Computed values

Formula, Symmetry, Method, Electron density of states mass [m_e], Effective density of conduction states at 300 K [per cm³], Distance to the next conduction band [eV], Hole mass [m_e], Hole density of states mass [m_e], Effective density of valence states at 300 K [per cm³]
orthorhombic TaO(PO4), "Pnma, #62", DFT-r2SCAN, 2.8, 1.2e+20, 0.00, 2.5, 6.7, 4.3e+20
pyrochlore Hg2Ta2O7, -, DFT-r2SCAN, 0.25, 3.2e+18, 3.03, 1.4, 11, 8.8e+20